Calculated properties

Within r²SCAN+rVV10, Sr<sub>2</sub>AlGeP (P2<sub>1</sub>/m, #11) (at 300 K) is found to have a median phonon group velocity (heat-carrying modes, κ<sub>max</sub> direction) of 1.7 km s⁻¹ and a median lifetime of heat-carrying phonons along the direction of highest thermal conductivity of 7.9 ps.